Computed values

| Formula | Symmetry | Method | Result |
|---|---|---|---|
| hexagonal HfAuAl | P63/mmc | PET-OMat-S (machine-learned potential) | unit cell volume 108.5 Å³; number of formula units Z 2; volume per atom 18.08 Å³ |
| GeV2F12 | P21 | r2SCAN+U+rVV10 | volume of the unit cell (30 atoms) 356.7 Å³; volume per atom 11.89 Å³ |
| orthorhombic Ta2Ti3WRu6 | Immm | hybrid DFT (HSE06) | volume of the conventional unit cell (Z = 2) 356.1 Å³ |
| WPt3Cu2 | P4/mmm | rVV10 | unit cell volume 89.49 Å³; number of formula units Z 1 |
| BaPtNi | Imma | hybrid DFT (HSE06) | unit cell volume 234.2 Å³; number of atoms in the cell 12; volume per atom 19.52 Å³ |
| trigonal NbWS3Te | P3m1 | PBE+D3(BJ) | cell volume (Z = 1) 116.4 Å³ |
| Pt2CuZn | Cmmm | PET-OMAD-S (machine-learned potential) | unit cell volume 108.5 Å³; number of atoms in the cell 8 |
| hexagonal CoPtAl6 | P-6m2 | PET-OMat-S (machine-learned potential) | unit cell volume (8 atoms) 122.7 Å³ |
| orthorhombic ScPb2TaO6 | Amm2 | PET-OMAD-S (machine-learned potential) | cell volume (Z = 2) 271.7 Å³ |
| trigonal YSc2S3 | P-3m1 | DFT (PBEsol) | unit cell volume 109.0 Å³; number of formula units Z 1 |
| SbTaO4 | I41/a | hybrid DFT (HSE06) | unit cell volume 304.2 Å³; number of formula units Z 4; volume per atom 12.67 Å³ |
| tetragonal MoCo2Ga | I4/mmm | PET-OMat-S (machine-learned potential) | unit cell volume 100.3 Å³; number of formula units Z 2 |